DFT results

crystal & symmetry & theory & result \\
\hline
Ta$_{4}$SiB$_{5}$ & Cmcm & r²SCAN & cell volume V (Z = 4) 427.6 Å³ \\
Cu2O & Pn-3m & PBEsol & cell volume V 75.79 Å³; number of atoms in the cell 6 \\
monoclinic digallium trisulfide & Cc & r²SCAN & cell volume V 437.8 Å³; number of atoms in the cell 20 \\
CaNbIr2Al & I-4m2 & SevenNet-0 (machine-learned potential) & cell volume V 196.2 Å³; number of atoms in the cell 10 \\
LuAlGa2O6 & Cm & PBEsol & cell volume V 235.3 Å³; number of atoms in the cell 20 \\
NiMg$_{4}$S$_{5}$ & R$\bar{3}$m & r²SCAN & cell volume V (hexagonal axes, 30 atoms) 507.9 Å³ \\
RbAlBiH & P3m1 & MACE-MPA-0 (machine-learned potential) & cell volume V 115.2 Å³; number of formula units Z 1 \\
MoTiZrN$_{3}$ & P312 & HISS & cell volume V (Z = 2) 124.9 Å³ \\
cinnabar-type cadmium(II) telluride & P3$_{1}$21 & r²SCAN & cell volume V (Z = 3) 188.6 Å³ \\
monoclinic Rb2MoO2S2 & #15 & r²SCAN & cell volume V (28 atoms) 722.7 Å³ \\
Ga$_{3}$Rh$_{2}$Ir & P4/mmm & PBEsol & cell volume V (6 atoms) 81.21 Å³; volume per atom 13.53 Å³ \\
SnGeO4 & P21/c & rigid-ion Morse (force field) & cell volume V 119.9 Å³; number of atoms in the cell 12; volume per atom 9.991 Å³ \\
RhScGe & Pnma & r²SCAN & cell volume V 199.7 Å³; number of formula units Z 4; volume per atom 16.64 Å³ \\
V$_{2}$OCl$_{4}$ & P2 & r2SCAN+U+rVV10 & cell volume V (14 atoms) 290.9 Å³; volume per atom 20.78 Å³ \\
quartz (silicon(IV) oxide) & P3$_{2}$21 & non-SCC DFTB (tight binding) & cell volume V 110.6 Å³; number of atoms in the cell 9; volume per atom 12.29 Å³ \\
TlAcLa$_{2}$ & P4/mmm & r2SCAN+rVV10 & cell volume V (Z = 1) 134.5 Å³ \\
TiRhNi$_{2}$O$_{6}$ & R3 & r²SCAN & cell volume V (hexagonal axes) 297.0 Å³; number of formula units Z 3 \\
W$_{2}$VN$_{3}$ & P$\bar{6}$m2 & LDA & cell volume V (Z = 1) 56.28 Å³ \\
ordered ZrTe$_{0.25}$Se$_{0.75}$ & Pmm2 & r²SCAN & cell volume V 168.6 Å³; number of atoms in the cell 8 \\
VCuO$_{3}$ & Im$\bar{3}$ & r²SCAN & cell volume V (Z = 8) 376.0 Å³; volume per atom 9.400 Å³ \\
GaBa$_{2}$O$_{3}$ & C2/m & r²SCAN & cell volume V 480.5 Å³; number of atoms in the cell 24 \\
BiLaCa & I4/mmm & r2SCAN+rVV10 & cell volume V (Z = 4) 393.0 Å³ \\
Al$_{2}$Li$_{3}$ & R$\bar{3}$m & MACE-MPA-0 (machine-learned potential) & cell volume V (hexagonal axes) 238.8 Å³; number of formula units Z 3 \\
CsHgSb & P63/mmc & PET-MAD-S 1.6+D3(BJ) (machine-learned potential) & cell volume V (6 atoms) 238.2 Å³ \\